Calculations on Mg3Bi2 intermetallic [R32] with GGA-PBE yield a cell volume V (hexagonal axes, 15 atoms) of 456.3 Å³.
With PBE+D3, we obtain for KInS2 (potassium indium sulfide) [C2/c] a unit cell volume (64 atoms) of 1780 Å³ and a volume per atom of 27.81 Å³.
With AM05, we obtain for Ni3S4 [Fd-3m] a conventional cell volume (Z = 8) of 805.3 Å³.
With r²SCAN, we obtain for Sn2Si [P21/m] a unit cell volume (Z = 24) of 2190 Å³.
Calculations on Cs4Mg3Cd3Te8 (cesium magnesium cadmium telluride) [I222] with r2SCAN+rVV10 yield a cell volume V of 1354 Å³ and a number of atoms in the cell of 36.
With GGA-PBEsol, we obtain for ScIr2NiB (scandium iridium nickel boride) [P4/mmm] a volume of the unit cell (Z = 1) of 65.24 Å³ and a volume per atom of 13.05 Å³.
Calculations on Cu21Mn3Si3O12(PO4)5 [P3] with r²SCAN yield a unit cell volume (Z = 1) of 747.5 Å³ and a volume per atom of 11.68 Å³.
Calculations on Mg2Y intermetallic [Fd-3m] with HSE12s yield a cell volume V of 631.1 Å³ and a number of formula units Z of 8.
Calculations on CsAgCdSe2 (cesium silver cadmium selenide) [Cmme] with r2SCAN+rVV10 yield a unit cell volume of 603.6 Å³ and a number of atoms in the cell of 20.
Calculations on NbN (niobium nitride) [P6_3mc] with GGA-PBE yield a unit-cell volume (Z = 2) of 52.99 Å³.
With r²SCAN, we obtain for ordered Na0.25Li0.75H [Cmmm] a volume of the unit cell (16 atoms) of 153.1 Å³ and a volume per atom of 9.570 Å³.
With GGA-PBEsol, we obtain for Ga6N4PAs [P3m1] a unit-cell volume (Z = 1) of 171.5 Å³ and a volume per atom of 14.29 Å³.
Calculations on PbSnSe3 (lead tin selenide) [R3m] with DFT-LDA yield a cell volume (hexagonal axes) of 380.0 Å³, a number of formula units Z of 3 and a volume per atom of 25.33 Å³.
With r²SCAN, we obtain for Pb [Fm-3m] a unit cell volume (4 atoms) of 124.7 Å³.
Calculations on NaRbS (sodium rubidium sulfide) [P4_2/mmc] with GGA-PBEsol yield a volume of the conventional unit cell of 189.3 Å³ and a number of formula units Z of 2.
With r²SCAN, we obtain for MgPdAl2 intermetallic [Pnma] a conventional cell volume (32 atoms) of 547.5 Å³.
Calculations on CdGa4As4Te [R3m] with GGA-PBEsol yield a unit cell volume (hexagonal axes) of 738.6 Å³ and a number of atoms in the cell of 30.
Calculations on AgCrO3 (silver chromium oxide) [C2/c] with r2SCAN+U yield a cell volume V of 536.8 Å³ and a number of formula units Z of 8.
With GGA-PBEsol, we obtain for SnGe5Si5C [Cm] a unit cell volume of 488.3 Å³, a number of formula units Z of 2 and a volume per atom of 20.35 Å³.
Calculations on Ta3Nb2VN3 (tantalum niobium vanadium nitride) [Cm] with MACE-MPA-0 (machine-learned potential) yield a unit cell volume (18 atoms) of 237.7 Å³.
Calculations on Hg2ZnSe3 (mercury zinc selenide) [P3m1] with GGA-PBEsol yield a cell volume (12 atoms) of 320.9 Å³.
Calculations on MnCr5N3 (manganese chromium nitride) [Cm] with r²SCAN yield a cell volume V of 188.5 Å³, a number of formula units Z of 2 and a volume per atom of 10.47 Å³.
Calculations on ErNi4Ag intermetallic [F-43m] with PET-OMat-S (machine-learned potential) yield a volume of the conventional unit cell (24 atoms) of 334.6 Å³ and a volume per atom of 13.94 Å³.
Calculations on ScPt7Ge2 (scandium platinum germanide) [I4/mmm] with r²SCAN yield a cell volume V (20 atoms) of 325.2 Å³ and a volume per atom of 16.26 Å³.
With r²SCAN, we obtain for YIn3O6 (yttrium indium oxide) [R3] a unit cell volume (hexagonal axes, Z = 3) of 396.0 Å³ and a volume per atom of 13.20 Å³.
Calculations on MnIn2S2Se2 [P1] with r2SCAN+rVV10 yield a unit cell volume (7 atoms) of 182.5 Å³ and a volume per atom of 26.07 Å³.
Calculations on WMoN2 [P-3m1] with PET-OMAD-S (machine-learned potential) yield a unit-cell volume (4 atoms) of 39.54 Å³.
Calculations on TiSn2Se6 (titanium tin selenide) [C2/m] with PBE+D3(BJ) yield a unit-cell volume (18 atoms) of 430.7 Å³.
With PET-OMAD-S+D3(BJ) (machine-learned potential), we obtain for LiGaS2 [P-3m1] a unit cell volume (4 atoms) of 62.05 Å³.
With r²SCAN, we obtain for HfNb2Mo3 intermetallic [P4/mmm] a unit cell volume of 102.8 Å³ and a number of atoms in the cell of 6.
Calculations on KLiMnI4 [I-4] with r2SCAN+U+rVV10 yield a cell volume (Z = 2) of 544.9 Å³.
With PET-OMAD-S (machine-learned potential), we obtain for ordered Si0.5Sn0.25Ge0.25 [P-4m2] a conventional cell volume of 95.84 Å³ and a number of atoms in the cell of 4.